First-principles data

Formula, Symmetry, Functional, Remark, Result
Mg₃ZnSTe₃, R3m, mBEEF, -, unit cell volume (hexagonal axes) 709.6 Å³; number of formula units Z 3; volume per atom 29.57 Å³
Li13Co6RuO20, Cm, r2SCAN+U, -, unit cell volume 651.2 Å³; number of atoms in the cell 80
trigonal magnesium arsenide, -, PET-OMat-S (machine-learned potential), -, unit cell volume (5 atoms) 107.8 Å³
LaYRu₆Sn₄, P6/mmm, DFT-PBE, -, unit cell volume 240.7 Å³; number of atoms in the cell 12
VAu, P4/mmm, DFT (LDA), not the ground state; doubtful, unit cell volume 29.07 Å³; number of atoms in the cell 2
LuCu₃Al₂, Cmmm, DFT-r2SCAN, -, unit cell volume (12 atoms) 182.4 Å³; volume per atom 15.20 Å³
TlGeBr₂Cl, Cm, r2SCAN+rVV10, -, unit cell volume 323.0 Å³; number of formula units Z 2; volume per atom 32.30 Å³
Cd2Sn2P3Sb, C2, DFT-PBEsol, -, unit cell volume 433.3 Å³; number of formula units Z 2
Ta₇Co₆, R3̄m, EAM (force field), -, "unit cell volume (hexagonal axes, Z = 3) 569.2 Å³"
CsOs2O6, Fd-3m, revPBE, -, unit cell volume (72 atoms) 1094 Å³; volume per atom 15.20 Å³
Ba₂TiPbO₆, P4/mmm, PET-OMat-S (machine-learned potential), -, unit cell volume (Z = 1) 147.9 Å³
In₄AlAs₅, R3m, rev-vdW-DF2, -, unit cell volume (hexagonal axes) 850.3 Å³; number of formula units Z 3
K₂Cu₂GeS₄, P2/c, DFT-r2SCAN, -, unit cell volume 387.0 Å³; number of formula units Z 2
BaBi2O6, Fddd, MACE-MPA-0 (machine-learned potential), -, unit cell volume 1316 Å³; number of atoms in the cell 72
CsAs₄O₆F, C2/m, r2SCAN+rVV10, -, unit cell volume 419.3 Å³; number of atoms in the cell 24
AuGaSSe, Cm, r2SCAN+D3(BJ), -, unit cell volume (Z = 2) 178.5 Å³